First-principles data

With HSE06, we obtain for the (V_Ga–V_O) defect complex in β-gallium sesquioxide [C2/m] (remark: a lower state of v_Ga–v_O(+2) may be missing; v_Ga–v_O can rearrange into a lower defect; v_Ga can rearrange into a lower defect) an E_bind ((V_Ga–V_O)^+2 from V_Ga^0 + V_O^+2, energy released on pairing) of 2.13 eV.
Calculations on ZnGaAlTe4 [I-4] with HSE06 yield a computed energy band gap of 1.94 eV.
Calculations on CsRu(AsO4)2 [P-3] with r2SCAN shifted to the HSE06 gap yield a computed excess of the optical onset over the energy gap of 0.20 eV, an absorption threshold for vertical transitions at α = 10 μm⁻¹ of 2.94 eV, a direct contribution to the absorption coefficient at 589 nm of 0.00 per μm and a η_max of an ideal 0.5 μm thick solar cell (direct transitions only) of 12.9 %.
With r²SCAN, we obtain for orthorhombic NbRuRhPd [Pmmm] a bandwidth of hyperbolic dispersion of 0.00 eV and an average interband dielectric loss factor ε″ over the 800–2500 nm band of 43.
With r²SCAN, we obtain for tetragonal ErZrIr6 [P4/mmm] a mass per unit volume of 18.59 g cm⁻³, an energy above the lowest-energy combination of other phases of 71 meV/atom and a DOS at the Fermi level of 0.95 per eV per atom.
Calculations on Co4ZnSi3 [R3] with r²SCAN yield a stiffness coefficient c15 of 7.6 GPa.
With N12, we obtain for orthorhombic Cd2HgZnTe4 [Pmm2] a m_e* of 0.03 m0.
Calculations on hexagonal Pt4Sb3As [P-6m2] with r²SCAN yield a computed band gap with SOC of 0.00 eV.
Calculations on rhombohedral MoGa5 [R-3c] with r²SCAN yield a small-sphere absorption in water over the 400–700 nm range of 7.2 μm²/μm³ and a small-sphere absorption in water over the 700–1350 nm range of 3.8 μm²/μm³.
Calculations on KTl2UI6 [R3] with r2SCAN+U shifted to the HSE06 gap yield an index of refraction at 589 nm for light polarized perpendicular to the c-axis of 2.08 and an index of refraction along c at a wavelength of 589 nm of 2.05.
With PBEsol, we obtain for a (110)-oriented surface of cubic TiMnCoGe [F-43m] (t_film = 8.1 Å) a largest single-site spin moment (m_max) of 2.606 Bohr magnetons.
With r²SCAN, we obtain for TiAuIn [P63/mmc] a PDOS(E_F) of titanium 3d orbitals per eV per atom of Ti of 0.88, a PDOS(E_F) of gold 5d orbitals per eV per atom of Au of 0.073, a PDOS(E_F) of indium 5s orbitals per eV per atom of In of 0.009 and a PDOS(E_F) of indium 5p orbitals per eV per atom of In of 0.20.
With r²SCAN, we obtain for monoclinic La4CNF2 [P2/m] an interband part of Im ε(ω) at a photon energy of 3 eV of 3.2 and an interband part of Im ε(ω) at a photon energy of 5 eV of 6.2.
Calculations on C20H14Cl2N2 [P-1] with r2SCAN+rVV10 yield a computed minimum direct band gap of 3.77 eV.
With r2SCAN+rVV10, we obtain for LaIn3Bi2 [C2/c] a reflectivity for light of wavelength 450 nm of 64 %, a reflectivity for light of wavelength 550 nm of 68 %, a reflectivity for light of wavelength 633 nm of 71 % and a reflectivity for light of wavelength 650 nm of 71 %.
With r2SCAN+rVV10, we obtain for triclinic NpH4I5 [P1] a cohesive energy per atom of 2.63 eV atom⁻¹, a mass per unit volume of 4.71 g cm⁻³ and a formation energy with SOC of -0.448 eV atom⁻¹.